DFT results

SrBaSi<sub>4</sub> (I-4m2); DFT-PBEsol; unit-cell volume: 279.8 Å³; number of atoms in the cell: 12; volume per atom: 23.32 Å³
Cd<sub>3</sub>AgLa<sub>2</sub> (P-6m2); HISS+SOC; unit-cell volume: 158.8 Å³; number of atoms in the cell: 6
Sr2SnHfO6 (P4/mmm); DFT-PBE; unit-cell volume (Z = 1): 140.8 Å³; volume per atom: 14.08 Å³
ZnCdSr<sub>2</sub>O<sub>2</sub>S<sub>2</sub> (P3m1); DFT-PBEsol; unit-cell volume: 158.8 Å³; number of atoms in the cell: 8; volume per atom: 19.85 Å³
D03 AlFe<sub>3</sub>; DFT-PBEsol; unit-cell volume: 181.5 Å³; number of formula units Z: 4
Sn<sub>2</sub>STe (Pmmn); PET-MAD-S 1.6 (machine-learned potential); unit-cell volume: 235.1 Å³; number of atoms in the cell: 8
PtSiO<sub>4</sub> (Cmcm); DFT-r2SCAN; unit-cell volume (24 atoms): 259.7 Å³
CrLi<sub>2</sub>H<sub>6</sub> (P-62m); DFT-r2SCAN; unit-cell volume (Z = 1): 57.42 Å³; volume per atom: 6.380 Å³
AlPdNiLa (P6<sub>3</sub>mc); DFT-r2SCAN; unit-cell volume: 157.9 Å³; number of atoms in the cell: 8
InBSbAs (Pmm2); DFT-PBEsol; unit-cell volume (12 atoms): 271.6 Å³; volume per atom: 22.64 Å³
Zr<sub>3</sub>Y<sub>3</sub>SbAs<sub>5</sub> (Cm); PET-MAD-S 1.6 (machine-learned potential); unit-cell volume (24 atoms): 551.8 Å³; volume per atom: 22.99 Å³
AgPS (Pnma); DFT-r2SCAN; unit-cell volume: 249.5 Å³; number of formula units Z: 4
Hf2ZrO6 (P42/mnm); DFT-HSE06; unit-cell volume (18 atoms): 227.5 Å³
GaInSbP (Cm); DFT-r2SCAN; unit-cell volume (24 atoms): 648.2 Å³
Fe2Hg2Zn9 (I-43m); DFT-PBE; unit-cell volume (52 atoms): 803.4 Å³; volume per atom: 15.45 Å³
DyY2Si6 (R-3m, No. 166); PET-OMat-S (machine-learned potential); unit-cell volume (hexagonal axes, 27 atoms): 516.0 Å³
BiNaSeTe (R3m); DFT-HSE06; unit-cell volume (hexagonal axes): 357.5 Å³; number of atoms in the cell: 12; volume per atom: 29.79 Å³
Sn<sub>2</sub>O<sub>3</sub> (Cmcm); DFT (LDA); unit-cell volume (Z = 4): 274.3 Å³
CrCoSb (Pnma); DFT-PBEsol; unit-cell volume (12 atoms): 175.6 Å³
R8 Si (R-3); Tersoff (force field); unit-cell volume (hexagonal axes): 436.6 Å³; number of atoms in the cell: 24
Au2BrCl (I41md); DFT-r2SCAN; unit-cell volume: 441.0 Å³; number of formula units Z: 4
Mg2CdZnO4 (I-42m); DFT-r2SCAN; unit-cell volume: 204.8 Å³; number of atoms in the cell: 16; volume per atom: 12.80 Å³
Zn<sub>2</sub>CaGe<sub>2</sub> (I4/mmm); DFT-r2SCAN; unit-cell volume: 191.8 Å³; number of formula units Z: 2
PdHf<sub>2</sub> (I4/mmm); DFT-PBE; unit-cell volume: 117.1 Å³; number of atoms in the cell: 6
TaV2N3 (R32); DFT-PBEsol; unit-cell volume (hexagonal axes): 165.4 Å³; number of atoms in the cell: 18
Ga<sub>4</sub>Cu<sub>8</sub>Gd<sub>3</sub> (P6<sub>3</sub>mc); PBE+U; unit-cell volume (30 atoms): 499.8 Å³
HgTe (P6<sub>3</sub>/mmc); PET-MAD-S 1.6 (machine-learned potential); unit-cell volume (4 atoms): 115.6 Å³
Al<sub>5</sub>B<sub>2</sub>P<sub>5</sub>As<sub>2</sub> (Imm2); DFT-r2SCAN; unit-cell volume: 516.7 Å³; number of formula units Z: 2
Cu<sub>2</sub>SSe (R3m); DFT-PBE; unit-cell volume (hexagonal axes): 234.5 Å³; number of formula units Z: 3
Sn<sub>8</sub>AgPd<sub>2</sub> (C2/m); DFT-r2SCAN; unit-cell volume: 536.6 Å³; number of atoms in the cell: 22
MoP (P63/mmc); DFT-PBE; unit-cell volume: 58.24 Å³; number of atoms in the cell: 4
orthorhombic Cu<sub>3</sub>YBa<sub>2</sub>O<sub>7</sub>; DFT-PBE; unit-cell volume (Z = 1): 176.9 Å³; volume per atom: 13.61 Å³